Calculated properties

| Compound | Symmetry | Method | Remark | Result |
|---|---|---|---|---|
| orthorhombic HgGe2Sn2Te5 | Imm2 | HISS | - | volume of the unit cell 590.6 Å³; number of formula units Z 2 |
| Ba4AuPbBi | I212121 | PBE | - | volume of the conventional unit cell 1194 Å³; number of atoms in the cell 28 |
| Y2Ir4AlGe3 | P-4m2 | r2SCAN | - | unit cell volume (Z = 1) 176.8 Å³ |
| hexagonal Ba3Ca | P-6m2 | r2SCAN | - | cell volume (4 atoms) 237.6 Å³ |
| triclinic K2Sb2SSe3 | P1 | HSE06 | - | volume of the unit cell 267.3 Å³; number of formula units Z 1 |
| cubic Cs3RbH4 | Pm-3m | r2SCAN | - | unit cell volume 250.6 Å³; number of formula units Z 1 |
| trigonal W2V2SSe7 | P3m1 | r2SCAN+rVV10 | - | unit cell volume 242.8 Å³; number of atoms in the cell 12 |
| monoclinic Ag2CrInO4 | C2/m | r2SCAN | not the ground state | cell volume V (Z = 2) 213.0 Å³ |
| tetragonal Na2CdSnS4 | I-4 | LDA | - | unit-cell volume (Z = 2) 405.5 Å³; volume per atom 25.34 Å³ |
| willemite-II silicon nitride | I-43d | SevenNet-0 (machine-learned potential) | - | conventional cell volume 272.5 Å³; number of atoms in the cell 28 |
| monoclinic In3Ga2P5 | C2 | r2SCAN | - | unit cell volume 467.3 Å³; number of formula units Z 2; volume per atom 23.37 Å³ |
| monoclinic Ca2Rh2SiGeN2 | P21/m | HSE03 | - | unit-cell volume 257.2 Å³; number of atoms in the cell 16; volume per atom 16.07 Å³ |